We ran r2SCAN meta-GGA on MgMnW3N5 (Cm) and found that its unit-cell volume is 204.0 Å³ and its number of formula units Z is 2. We ran r2SCAN+rVV10 on CePa2O7 (Immm) and found that its unit-cell volume is 237.8 Å³, its number of formula units Z is 2 and its volume per atom is 11.89 Å³. We ran DFT (PBEsol) on Y2AlN3 (Immm) and found that its unit-cell volume (Z = 2) is 150.5 Å³ and its volume per atom is 12.54 Å³. When CaYCu4 (F-43m) is calculated with DFT-LDA, the unit-cell volume (Z = 4) is 376.6 Å³. When NiCuSn2 (P-3m1) is calculated with r2SCAN+rVV10, the unit-cell volume (Z = 1) is 69.91 Å³ and the volume per atom is 17.48 Å³. We ran r2SCAN meta-GGA on RuTa2O6 (P42/mnm) and found that its unit-cell volume is 207.4 Å³ and its number of formula units Z is 2. We ran r2SCAN meta-GGA on 2H-CuScO2 (P63/mmc) and found that its unit-cell volume (Z = 2) is 101.7 Å³ and its volume per atom is 12.71 Å³. We ran r2SCAN meta-GGA on HfPt4Zn3 (I4/mmm) and found that its unit-cell volume (Z = 2) is 243.2 Å³. When NaLiFe2Bi2 (P4mm) is calculated with DFT (PBEsol), the unit-cell volume is 128.4 Å³ and the number of formula units Z is 1. We ran EAM (force field) on NiFe (P-6m2) and found that its unit-cell volume is 22.61 Å³, its number of atoms in the cell is 2 and its volume per atom is 11.31 Å³. When NaGaTe2 (I-42d) is calculated with r2SCAN meta-GGA, the unit-cell volume is 539.3 Å³ and the number of formula units Z is 4. We ran PET-OMat-S (machine-learned potential) on CdZn3Te4 (R3m) and found that its unit-cell volume (hexagonal axes) is 748.5 Å³, its number of formula units Z is 3 and its volume per atom is 31.19 Å³.